First-principles data

1. MgMnRhCu (I-4m2, tetragonal): r²SCAN plasma frequency 3.43 eV, rms Fermi velocity 5.00 ×10⁵ m/s, resistivity times mean free path 21.9 ×10⁻¹⁶ Ω m², lowest plasma frequency 3.25 eV, highest plasma frequency 3.52 eV, resistivity times mean free path along best axis 21.1 ×10⁻¹⁶ Ω m²
2. GeSiON2 (Cm): r²SCAN shifted to the HSE06 gap onset of direct absorption at 1 per μm 6.03 eV, calculated onset above band gap 0.77 eV, onset of direct absorption at 10 per μm 6.75 eV, direct absorption at 589 nm 0.00 per μm, efficiency of an ideal solar cell 0.5 μm thick by direct absorption 0.0 %
3. Sr2LaPaP4 (P2/m, monoclinic): HSE calculated least direct gap 0.84 eV, calculated band gap with spin-orbit coupling 0.71 eV, calculated least direct gap with spin-orbit coupling 0.79 eV
4. RhSiTe3 (R-3, rhombohedral), temperature: 300 K: r²SCAN+rVV10 median speed (heat carriers along the worst direction) 1.0 km/s, median lifetime (heat carriers along the worst direction) 110 ps
5. α-strontium pyrovanadate, conduction-band electrons: r²SCAN+SOC (remark: The electrons are so heavy that they may hop rather than move in bands, which the calculation assumes) highest power factor over relaxation time (300 K) 3.6 ×10¹⁰ W/(m K² s), highest power factor over relaxation time (600 K) 3.7 ×10¹⁰ W/(m K² s)
6. C12H12N4NiO4 (Fddd, orthorhombic): HSE calculated least direct gap 3.66 eV
7. CaPd2Au4 (I4/mmm): PET-MAD-S 1.6 (machine-learned potential) formation energy -0.43 eV/atom
8. PbMgNiO4 (Imma, orthorhombic): r²SCAN+U mean electron effective mass 0.33 m_e
9. BaPdSnSb (Cmcm, orthorhombic): r²SCAN+rVV10 states at Fermi level with spin-orbit coupling 0.41 per eV per atom
10. NaPb2RhO6 (R3): r²SCAN interband ε2 (0.5 eV) 10, interband ε2 (0.75 eV) 9.2, interband ε2 (1 eV) 8.7, interband ε2 (1.25 eV) 10, interband ε2 (1.5 eV) 6.7, interband ε2 (2 eV) 5.9
11. CaP7 (P2_1/c, monoclinic), holes: r²SCAN+SOC (remark: The undoped crystal's own electrons and holes change the coefficient by 10 μV/K or more up to 10¹⁸ per cm³ at 900 K, and the second set's often at heavier doping and lower temperature too. Those values hang on the gap, and on giving electrons and holes the same relaxation time. r2SCAN usually makes a gap too narrow. HSE06 gives these bands a gap of 1.62 eV) Seebeck coefficient at 600 K (doping 1e+18 per cm³) 664 μV/K, Seebeck coefficient at 600 K (doping 1e+19 per cm³) 466 μV/K, Seebeck coefficient at 600 K (doping 1e+20 per cm³) 271 μV/K, Seebeck coefficient at 600 K (doping 1e+21 per cm³) 97 μV/K
12. Cu2Au3Zn (Cmmm, orthorhombic): r²SCAN volume 14.8 Å³/atom
13. Ce4Sn3Si (Pm, monoclinic): r²SCAN volume 29.5 Å³/atom
14. Rb2SmAcSe4 (P2/m, monoclinic): r²SCAN+rVV10 electron mass (along b) 0.52 m_e, electron mass (at 6° from a) 0.54 m_e, electron mass (at 6° from the normal to the ab plane) 0.76 m_e
15. Rh2CuAl (Fm-3m, cubic): r²SCAN nearest neighbours (Rh–Al) 2.56 Å, nearest neighbours (Rh–Cu) 2.56 Å
16. C14H16F5N3O (P-1, triclinic): r²SCAN+rVV10 electrons per atom (filled shells, N 2p) 3.3, band centre from the valence band top (filled shells, N 2p) -4.24 eV, electrons per atom (filled shells, F 2p) 5.0, band centre from the valence band top (filled shells, F 2p) -7.18 eV
17. barium magnesium disilicate (P-42_1m, tetragonal): r²SCAN energy above hull 0.0 meV/atom, cohesive energy 6.14 eV/atom, density 4.24 g/cm³; vs measured: Ba2MgSi2O7 (phase not stated): density = 4.26 g/cm³ (Eu-doped)
18. RbAm2SbS8 (Cm, monoclinic): HSE calculated band gap 0.12 eV
19. In6AlSb7 (Cm), Pb substituting for In (site 4 of 6), 1 in 18: r²SCAN lattice constant a 7.986 Å, lattice constant b 4.607 Å, lattice constant c 26.56 Å, mean distance from the doped site to its 4 nearest neighbours 2.970 Å, change in volume per atom 1.129 %
20. CaY2Pd (P4/mmm): r²SCAN plasma frequency 3.96 eV, rms Fermi velocity 4.47 ×10⁵ m/s, resistivity times mean free path 15.2 ×10⁻¹⁶ Ω m², lowest plasma frequency 3.70 eV, highest plasma frequency 4.44 eV, resistivity times mean free path along best axis 12.9 ×10⁻¹⁶ Ω m²
21. Cr2Pd3Pt3 (Fmmm, orthorhombic): GGA-PBEsol net magnetic moment 0.64 μB/atom
22. SrZnGe (P63/mmc): r²SCAN sunlight absorbed by an opaque piece 53 %, daylight through a 10 nm film 21 %, width of hyperbolic range 0.00 eV, mean interband ε2 from 800 to 2500 nm 8.1
23. δ-yttrium sulfide (P2_1/m, monoclinic): r²SCAN shear modulus 33.6 GPa, Young's modulus 87.1 GPa, Poisson ratio 0.30, density 3.80 g/cm³, hydrostatic bulk modulus 70.6 GPa, universal anisotropy index 0.22; vs measured: density = 3.91 g/cm³ (monoclinic)
24. Ta5Mo2 (C2/m, monoclinic): r²SCAN formation energy -0.14 eV/atom
25. Pr2Te4O11 (C2/c), on the r2SCAN structure: PBEsol-1/2 (remark: 4f levels left out) calculated least direct gap 4.68 eV
26. InGa2Sn (Fm-3m, cubic): HSE mean Fermi velocity 8.008 10⁵ m/s
27. SrPdO3 (Cmcm, orthorhombic), temperature: 600 K: r²SCAN frequency below which heat is carried (50%) 105 cm-1, frequency below which heat is carried (90%) 269 cm-1
28. BaMnWO6 (P312, trigonal), (11-20) facet, slab thickness = 5.1 Å: HSE net magnetic moment 0.33 μB/atom
29. NbIr (P2/m): HSE lowest optical phonon at the zone centre (negative if imaginary) 75.90 cm⁻¹
30. Gd6UO12 (R-3): r²SCAN hole mass (harmonic mean over directions) 2.106 m_e, largest spin moment on one atom 6.746 μB
31. Mg3HgTe4 (P-43m, cubic): r²SCAN density 4.76 g/cm³, energy above competing phases 9 meV/atom, cohesive energy 2.67 eV/atom
32. SrAl2Se2S2 (Cccm, orthorhombic): r²SCAN+rVV10 field gradient Vzz (Sr) 3.18 ×10²¹ V/m², field gradient's asymmetry (Sr) 0.33, quadrupole coupling size (Sr) 23.4 MHz, highest NQR line (Sr) 3.87 MHz, field gradient Vzz (Al) -1.15 ×10²¹ V/m², field gradient's asymmetry (Al) 0.29